Calculated properties

formula; symmetry; system; functional; remark; result
CaZnGe2N4; I-4; -; r2SCAN meta-GGA; without LO-TO splitting; top zone-centre optical mode 775 cm^-1
Gd4Ga2O9; P2_1/c; -; r2SCAN meta-GGA; -; "electron m* (∥ b) 0.47 m0; conduction-band effective mass 9° off the bc-plane normal 0.50 m0; electron effective mass me* at 9° from c 0.52 m0"
LiNCO; Cmcm; -; rev-vdW-DF2; -; formation enthalpy -1.07 eV/atom
C6H8CdN10O4; C2/c; -; r2SCAN+rVV10; -; "Vzz at the Cd nucleus 7.72 ×10²¹ V/m²; asymmetry parameter of the electric field gradient at Cd 0.64"
Fm-3m KCl(110) on R-3m Sr2NI(10-14); -; -; r2SCAN+rVV10; -; "W_sep 0.317 J m-2; minimum distance across the interface d_min 2.97 Å; interface dipole -0.756 eV"
C34H44; P-1; at 3 GPa; HISS; -; calculated minimum direct energy gap 2.072 eV
CaPdAsO6; P312; -; r2SCAN meta-GGA; -; "ε″ (interband, 0.5 eV) 2.7; ε″ (interband, 0.75 eV) 11; ε″ (interband, 1 eV) 5.8; ε″ (interband, 1.25 eV) 2.6; ε″ (interband, 1.5 eV) 0.94; ε″ (interband, 2 eV) 0.53"
CrAl; Fd-3m; -; r2SCAN meta-GGA; -; total magnetic moment per atom 0.00 Bohr magnetons per atom
CdZn3Se2Te2; Cm; under biaxial strain of +3.6% in the (001) plane, other dimensions fixed; Stillinger-Weber (force field); -; lowest zone-center optical phonon frequency (negative if imaginary) 69.61 cm^-1
Sr3Ge2B6O16; P-1; boron-on-germanium antisite defect; r2SCAN with HSE06 band edges; further charges may be stable; "ZPL (e⁻ capture at q = 0) 4.60 eV; structural relaxation energy after a defect of charge 0 captures an electron 1.58 eV; avg. phonon energy (e⁻ capture at q = 0) 100 meV; lower-bound Huang-Rhys factor for capture of an electron by the defect with charge 0 15.9; classical ΔEb for nonradiative electron capture at charge 0 1.44 eV; vertical emission energy for radiative electron capture by the 0 state 3.02 eV"
Sc4Ga2O; I4/mmm; -; Boltzmann equation in the hybrid HSE06; "without scattering by electrons; metallic, and in good metals electrons carry most of the heat; the lattice part leaves out scattering by electrons, so may be too high"; "ratio of maximum to minimum directional lattice thermal conductivity at 300 K from the Boltzmann transport equation with HSE06 3.33; smallest eigenvalue of κ_lat (HSE06, phonon BTE, T = 300 K) 2.43 W/mK; orientationally averaged κph at T = 300 K from the BTE with HSE06 force constants 6.20 W/mK"
NbCoSi2; P4/nmm; -; HSE06 hybrid DFT; -; lowest zone-center optical phonon frequency (negative if imaginary) 147.0 cm^-1
Ag2GaAlO4; I-4; -; r2SCAN shifted to the HSE06 gap; -; "long-wavelength refractive index 1.94; ε∞ 3.78; n(589 nm) 2.04; birefringence in the long-wavelength limit 0.019; birefringence at 589 nm 0.009; absorption threshold for vertical transitions at α = 1 μm⁻¹ 2.31 eV"
YPt3(100) grown on ThSe(100); -; -; r2SCAN+rVV10; -; "W_sep 3.82 J m-2; minimum distance across the interface d_min 2.87 Å; contact potential difference (CPD) 2.65 eV"
Ca3Pt9SiB2; P-3m1; -; r2SCAN meta-GGA; -; "Ca 3d contribution to N(EF) in states per eV per Ca atom 0.15; Pt 5d contribution to N(EF) in states per eV per Pt atom 0.18; Si 3p contribution to N(EF) in states per eV per Si atom 0.20; B 2p contribution to N(EF) in states per eV per B atom 0.30"
CeCdI6; P-31m; -; HSE06 hybrid DFT; -; "calculated Eg^dir 1.66 eV; calculated band gap with SOC 1.43 eV; calculated minimum direct band gap with spin-orbit coupling 1.43 eV"